Crystal  Functional  D(E_F) with spin-orbit interaction [per eV per atom]  Cohesive energy including spin-orbit coupling [eV per atom]
hP6-tungsten diboride  r2SCAN  0.11  7.02